AuAgSn2 in P-3m1 by vdW-DF-cx → unit cell volume 92.73 Å³, number of atoms in the cell 4
MgPt2In in P4/mmm, No. 123 by HSE06 hybrid DFT → unit cell volume (Z = 1) 65.89 Å³
Rh7Si in Fm-3m, No. 225 by GFN1-xTB (tight binding) → unit cell volume (32 atoms) 451.7 Å³
Ra8Sb4O17 in Cm, No. 8 by r2SCAN meta-GGA → unit cell volume (Z = 2) 1062 Å³
RbKCdO2 in I4mm, No. 107 by PBEsol+D3(BJ) → conventional cell volume (10 atoms) 213.8 Å³
UAsS in P4/nmm, No. 129 by r2SCAN meta-GGA → volume of the conventional unit cell (6 atoms) 128.6 Å³
NiAu7 in I4/mmm, No. 139 by HSE06 hybrid DFT → conventional cell volume (16 atoms) 268.2 Å³
ZrWGe2 in Immm, No. 71 by PET-OMat-S (machine-learned potential) → conventional cell volume (Z = 2) 141.7 Å³
Mg4ZnTe5 in R-3m by N12 → unit-cell volume (hexagonal axes) 746.8 Å³, number of atoms in the cell 30
MnRhCoSi in F-43m, No. 216 by DFT (PBEsol) → unit cell volume 191.1 Å³, number of formula units Z 4
K3O(N3) in P2_1/c, No. 14 by r2SCAN+rVV10 → cell volume (Z = 2) 271.7 Å³
Ho2Cu2Sn in Cmmm, No. 65 by r2SCAN meta-GGA → conventional cell volume 207.5 Å³, number of atoms in the cell 10, volume per atom 20.75 Å³